First-principles data

Crystal & Symmetry & Theory & Result \\
\hline
ordered Hf0.5Zr0.25Ti0.25N & Pmmm & HSE12s & unit cell volume 88.56 Å³; number of atoms in the cell 8 \\
Sc7Co2Se2 & Imm2 & r²SCAN & unit cell volume 427.6 Å³; number of atoms in the cell 22 \\
BaPtGe3 & I4mm & HISS+SOC & unit cell volume 211.8 Å³; number of formula units Z 2 \\
InGa3P3Sb & P3m1 & GGA-PBEsol & unit cell volume 187.5 Å³; number of formula units Z 1; volume per atom 23.44 Å³ \\
RuB4 & P42/nmc & r²SCAN & unit cell volume 78.00 Å³; number of formula units Z 2 \\
BeSe & P42/mnm & r²SCAN & unit cell volume 144.0 Å³; number of formula units Z 4; volume per atom 18.00 Å³ \\
NbMn2 & P63/mmc & GGA-PBEsol & unit cell volume (12 atoms) 152.3 Å³; volume per atom 12.69 Å³ \\
In5GaAl2N4P4 & Pm & r²SCAN & unit cell volume 294.3 Å³; number of formula units Z 1 \\
Sr2InTaO6 & P21/c & MACE-MPA-0 (machine-learned potential) & unit cell volume 277.5 Å³; number of formula units Z 2; volume per atom 13.87 Å³ \\
Li3As & P63/mmc & AM05 & unit cell volume (8 atoms) 127.8 Å³ \\
Pu3Sb4 & I-43d & r2SCAN+rVV10 & unit cell volume (28 atoms) 781.5 Å³; volume per atom 27.91 Å³ \\
Ba2In2Se5 & Pbca & r2SCAN+rVV10 & unit cell volume 2212 Å³; number of atoms in the cell 72; volume per atom 30.72 Å³ \\